First-principles data

| Compound | Space group | System | Functional | Result |
|---|---|---|---|---|
| hexagonal BrCaHO | P63mc, hexagonal | - | PET-OMAD-S (machine-learned potential) | frequency of the lowest Γ-point optical mode (negative values denote imaginary frequencies) 44.88 cm^-1 |
| orthorhombic Bi2O8TaY | Cmm2, orthorhombic | - | r²SCAN | density 7.962 g/cc; average nearest-neighbor distance 2.053 Å |
| Na2Ta4O11 | R-3c | at 300 K | r²SCAN | frequency at which the normalised accumulated lattice thermal conductivity reaches 50% 69 cm^-1; frequency at which the normalised accumulated lattice thermal conductivity reaches 90% 336 cm^-1 |
| tetragonal Co4GaGe3Y2 | P-4m2, tetragonal | - | r²SCAN | Ga 4p orbital occupancy per atom 2.3; DOS-weighted average of E − E_F over occupied Ga 4p states -3.55 eV; Ge 4s orbital occupancy per atom 1.4; DOS-weighted average of E − E_F over occupied Ge 4s states -9.21 eV; Ge 4p orbital occupancy per atom 3.1; DOS-weighted average of E − E_F over occupied Ge 4p states -3.42 eV |
| MnRhPt3 | Cmcm | - | r²SCAN | formation energy per atom -0.36 eV/atom |
| Ta3Ru3Ga2 | R3m | - | HSE | computed E_g 0.00 eV |
| orthorhombic NbRuTe6W | Pmn21, orthorhombic | - | r2SCAN+rVV10 | formation energy per atom -0.29 eV/atom |
| monoclinic BiSTe | C2/m, monoclinic | (20-1) slab, S-terminated, with Te beneath | r2SCAN+rVV10 | surface formation energy 0.27 J m⁻² |